DFT results

At the HSE level, Tl2PbMo2O8 (space group R-3m) shows a high-frequency dielectric constant of 4.14, an index of refraction (n) of 2.03, a birefringence of 0.057, a sub-bandgap reflectance of 0.116 and an electronic polarizability α$_{e}$ of 27.9 Å³ per formula unit.
At the r²SCAN level, Sr$_{2}$SnS$_{3}$F$_{2}$ (space group Pnma, orthorhombic) shows a high-frequency dielectric constant of 4.19, an ε$_{ion}$ of 6.10, an index of refraction (n) of 2.05, a birefringence of 0.086, a sub-bandgap reflectance of 0.118 and an electronic polarizability α$_{e}$ of 20.7 Å³ per formula unit.
At the HSE level, Cd2SnSiP4 (space group I-4) shows a high-frequency dielectric constant of 9.35, an index of refraction (n) of 3.06, a birefringence of 0.002, a sub-bandgap reflectance of 0.257 and an electronic polarizability α$_{e}$ of 32.8 Å³ per formula unit.
According to HSE, LaNb3O9 (space group C2) has a high-frequency dielectric constant of 4.83, an index of refraction (n) of 2.20, a birefringence of 0.054, a sub-bandgap reflectance of 0.140 and an electronic polarizability α$_{e}$ of 24.7 Å³ per formula unit.
At the HSE level, Sr$_{3}$Ru$_{2}$O$_{9}$ (space group P$\bar{1}$, triclinic) shows a high-frequency dielectric constant of 4.41, an index of refraction (n) of 2.10, a birefringence of 0.138, a sub-bandgap reflectance of 0.126 and an electronic polarizability α$_{e}$ of 24.7 Å³ per formula unit.
At the HSE level, cotunnite (lead chloride) (space group Pnma, orthorhombic) shows a high-frequency dielectric constant of 4.55, an index of refraction (n) of 2.13, a birefringence of 0.054, a sub-bandgap reflectance of 0.131 and an electronic polarizability α$_{e}$ of 10.0 Å³ per formula unit. Experiment gives it an electronic permittivity of 4.5 (square of refractive index) and a refractive index of 2.199 (cotunnite, at 589 nm).
According to revPBE, spinel CdCr2Se4 (space group Fd-3m) has a high-frequency dielectric constant of 12.2. Measurements on CdCr2Se4 (Fd-3m) find an electronic permittivity of 11.3 (spinel, 80 K).
At the r²SCAN level, Cd4Al6MoO16 (space group I-43m) (remark: has imaginary modes) shows a high-frequency dielectric constant of 2.98, an ε$_{ion}$ of 3.65, an index of refraction (n) of 1.72, a birefringence of 0.000, a sub-bandgap reflectance of 0.071 and an electronic polarizability α$_{e}$ of 37.0 Å³ per formula unit.
According to r²SCAN, Ca$_{3}$Al$_{3}$N$_{5}$ (space group P$\bar{1}$, triclinic) has a high-frequency dielectric constant of 4.80, an ε$_{ion}$ of 11.4, an index of refraction (n) of 2.19, a birefringence of 0.038, a sub-bandgap reflectance of 0.139 and an electronic polarizability α$_{e}$ of 19.4 Å³ per formula unit.
At the r²SCAN level, elpasolite Rb$_{2}$NaYF$_{6}$ (remark: has imaginary modes) shows a high-frequency dielectric constant of 2.06, an index of refraction (n) of 1.43, a birefringence of 0.000, a sub-bandgap reflectance of 0.032, an electronic polarizability α$_{e}$ of 10.7 Å³ per formula unit and a max. polar LO freq. of 492 1/cm.
At the r²SCAN level, SrCaCr2O8 (space group I-4m2) shows a high-frequency dielectric constant of 3.28, an ε$_{ion}$ of 4.78, an index of refraction (n) of 1.81, a birefringence of 0.107, a sub-bandgap reflectance of 0.083 and an electronic polarizability α$_{e}$ of 18.0 Å³ per formula unit.
At the HSE level, calcium cyanamide (space group R$\bar{3}$m, rhombohedral) shows a high-frequency dielectric constant of 3.11, an index of refraction (n) of 1.76, a birefringence of 0.461, a sub-bandgap reflectance of 0.076 and an electronic polarizability α$_{e}$ of 5.71 Å³ per formula unit.
At the HSE level, Cu$_{2}$MgO$_{4}$ (space group R3m, rhombohedral) shows a high-frequency dielectric constant of 11.0, an index of refraction (n) of 3.31, a birefringence of 0.311, a sub-bandgap reflectance of 0.288 and an electronic polarizability α$_{e}$ of 13.0 Å³ per formula unit.
At the HSE level, ZnAlAsSe (space group R3m, rhombohedral) shows a high-frequency dielectric constant of 7.07, an index of refraction (n) of 2.66, a birefringence of 0.011, a sub-bandgap reflectance of 0.206 and an electronic polarizability α$_{e}$ of 14.6 Å³ per formula unit.
According to r2SCANh, In$_{4}$Sn$_{2}$RuSi$_{2}$O$_{9}$ (space group I4/mmm, tetragonal) has a high-frequency dielectric constant of 5.59, a minimum optical phonon frequency at q = 0 of 56 1/cm and a highest phonon frequency at Γ with the non-analytical term correction of 911 1/cm.
According to HSE, Fe$_{5}$O$_{4}$F$_{8}$ (space group Cmmm, orthorhombic) has a high-frequency dielectric constant of 4.01, an index of refraction (n) of 2.00, a birefringence of 0.470, a sub-bandgap reflectance of 0.112 and an electronic polarizability α$_{e}$ of 23.0 Å³ per formula unit.
According to r2SCAN and r2SCAN+rVV10, MgGaAlSe$_{4}$ (space group I$\bar{4}$, tetragonal) has a high-frequency dielectric constant of 5.41, an ε$_{ion}$ of 2.61, an index of refraction (n) of 2.33, a birefringence of 0.052, a sub-bandgap reflectance of 0.159 and an electronic polarizability α$_{e}$ of 25.0 Å³ per formula unit.
According to HSE, Mg$_{2}$B$_{24}$C (space group P$\bar{4}$n2, tetragonal) has a high-frequency dielectric constant of 7.47, an index of refraction (n) of 2.73, a birefringence of 0.037, a sub-bandgap reflectance of 0.215 and an electronic polarizability α$_{e}$ of 33.1 Å³ per formula unit.
At the HSE level, BaRu$_{2}$O$_{6}$ (space group Pbam, orthorhombic) shows a high-frequency dielectric constant of 9.88, an index of refraction (n) of 3.14, a birefringence of 0.828, a sub-bandgap reflectance of 0.267 and an electronic polarizability α$_{e}$ of 20.7 Å³ per formula unit.
At the HSE level, FeAl(BO$_{3}$)$_{2}$ (space group R$\bar{3}$, rhombohedral) shows a high-frequency dielectric constant of 3.64, an index of refraction (n) of 1.91, a birefringence of 0.089, a sub-bandgap reflectance of 0.098 and an electronic polarizability α$_{e}$ of 9.46 Å³ per formula unit.
According to r²SCAN, calcium magnesium oxide (space group Pmmn, orthorhombic) has a high-frequency dielectric constant of 3.37, an ε$_{ion}$ of 23.6, an index of refraction (n) of 1.84, a birefringence of 0.021, a sub-bandgap reflectance of 0.087 and an electronic polarizability α$_{e}$ of 4.88 Å³ per formula unit.
At the r²SCAN level, PbBiO(PO$_{4}$) (space group P$\bar{1}$, triclinic) shows a high-frequency dielectric constant of 4.06, an ε$_{ion}$ of 16.7, an index of refraction (n) of 2.02, a birefringence of 0.062, a sub-bandgap reflectance of 0.113 and an electronic polarizability α$_{e}$ of 14.7 Å³ per formula unit.
According to r²SCAN, LaYO$_{2}$Te (space group I4mm, tetragonal) has a high-frequency dielectric constant of 6.30, an ε$_{ion}$ of 15.8, an index of refraction (n) of 2.51, a birefringence of 0.244, a sub-bandgap reflectance of 0.185 and an electronic polarizability α$_{e}$ of 15.9 Å³ per formula unit.
According to HSE, BCBF (space group Cm, monoclinic) has a high-frequency dielectric constant of 2.71, an index of refraction (n) of 1.65, a birefringence of 0.048, a sub-bandgap reflectance of 0.060 and an electronic polarizability α$_{e}$ of 8.88 Å³ per formula unit.
At the r²SCAN level, Na8CeSi6O18 (space group R-3m) (remark: has imaginary modes) shows a high-frequency dielectric constant of 2.69, an index of refraction (n) of 1.64, a birefringence of 0.024, a sub-bandgap reflectance of 0.059, an electronic polarizability α$_{e}$ of 36.2 Å³ per formula unit and a max. polar LO freq. of 1182 1/cm.
According to r2SCAN and r2SCAN+rVV10, C$_{2}$H$_{5}$N$_{3}$NaO$_{4}$PS (space group P$\bar{1}$, triclinic) has a high-frequency dielectric constant of 2.68, an ε$_{ion}$ of 2.10, an index of refraction (n) of 1.64, a birefringence of 0.237, a sub-bandgap reflectance of 0.059 and an electronic polarizability α$_{e}$ of 16.2 Å³ per formula unit.
At the r2SCAN and r2SCAN+rVV10 level, CsYZnTe3 (space group Cmcm) shows a high-frequency dielectric constant of 6.07, an ε$_{ion}$ of 5.13, an index of refraction (n) of 2.46, a birefringence of 0.408, a sub-bandgap reflectance of 0.178 and an electronic polarizability α$_{e}$ of 32.0 Å³ per formula unit.
At the HSE level, Ga$_{3}$AlN$_{4}$ (space group P$\bar{4}$3m, cubic) shows a high-frequency dielectric constant of 4.90, an index of refraction (n) of 2.21, a birefringence of 0.000, a sub-bandgap reflectance of 0.143 and an electronic polarizability α$_{e}$ of 12.0 Å³ per formula unit.
According to HSE, SrZn(CO3)2 (space group R-3) has a high-frequency dielectric constant of 2.75, an index of refraction (n) of 1.66, a birefringence of 0.182, a sub-bandgap reflectance of 0.061 and an electronic polarizability α$_{e}$ of 10.2 Å³ per formula unit.
At the r²SCAN level, Al$_{7}$O$_{3}$(PO$_{4}$)$_{5}$ (space group P1, triclinic) shows a high-frequency dielectric constant of 2.26, a minimum optical phonon frequency at q = 0 of 31 1/cm and a highest phonon frequency at Γ with the non-analytical term correction of 1278 1/cm.
At the r²SCAN level, YAuO$_{3}$ (space group P2$_{1}$/m, monoclinic) shows a high-frequency dielectric constant of 5.74, an ε$_{ion}$ of 6.71, an index of refraction (n) of 2.39, a birefringence of 0.469, a sub-bandgap reflectance of 0.169 and an electronic polarizability α$_{e}$ of 9.36 Å³ per formula unit.
According to HSE, RbAuS (space group Cmcm) has a high-frequency dielectric constant of 4.14, an index of refraction (n) of 2.04, a birefringence of 0.450, a sub-bandgap reflectance of 0.116 and an electronic polarizability α$_{e}$ of 10.6 Å³ per formula unit.